First-principles data

According to DFT-r2SCAN, TlAgHgF6 (thallium silver mercury fluoride) in P4_2nm has a theoretical electronic band gap of 0.0 eV. At the DFT-r2SCAN level, ordered TiRhCuIn0.5Al0.5 in P-4m2 shows a mean imaginary dielectric constant ε₂ due to interband transitions at wavelengths of 800 to 2500 nm of 24. At the r2SCAN + SOC level, MgPtSc2O6 (magnesium platinum scandium oxide) in R-3 shows a magnitude of the valence-band spin splitting of 0.00 meV, a linear spin-splitting coefficient for holes of 0.00 eV Å, an energy separation of the spin-split conduction bands of 0.00 meV and a SOC-induced spin-splitting parameter α (conduction band) of 0.00 eV Å. According to DFT-r2SCAN, intermetallic CuAuZn2 in I4/mmm has a density of electronic states at ε_F of 0.24 per eV per atom.